Calculated properties

Ca2FeNbO6 (space group P4/mmm) | PBEsol | unit cell volume (10 atoms): 115.8 Å³
K2TaBiO6 (space group P4/mmm) | PBEsol | unit cell volume: 136.4 Å³ | number of formula units Z: 1 | volume per atom: 13.64 Å³
Zr4S6SeTe (space group P3m1) | SCAN+rVV10 | unit cell volume: 291.3 Å³ | number of formula units Z: 1
K2GeClBr5 (space group I4mm) | PBEsol | unit cell volume (Z = 2): 533.3 Å³
In2Ga3AlP6 (space group Pmm2) | r2SCAN | unit cell volume: 264.4 Å³ | number of atoms in the cell: 12
MgCN2 (space group R-3m) | PET-OMAD-S (machine-learned potential) | unit cell volume (hexagonal axes): 130.1 Å³ | number of atoms in the cell: 12 | volume per atom: 10.84 Å³
CuSi2O5 (space group C2/m) | r2SCAN+U+rVV10 | unit cell volume: 460.8 Å³ | number of formula units Z: 4
Au2CdSiTe4 (space group I-42m) | PBEsol+D3(BJ) | unit cell volume (16 atoms): 479.1 Å³
Cs3AlTe3 (space group P21/c) | r2SCAN | unit cell volume: 1305 Å³ | number of atoms in the cell: 28
CsAg2Sb2 (space group I4/mmm) | r2SCAN+rVV10 | unit cell volume: 299.0 Å³ | number of atoms in the cell: 10
ZnSc2Zr (space group P4/mmm) | SevenNet-l3i5 (machine-learned potential) | unit cell volume: 87.03 Å³ | number of atoms in the cell: 4
Sr2TiN2Br2 (space group I4/mmm) | PBE | unit cell volume (Z = 2): 293.8 Å³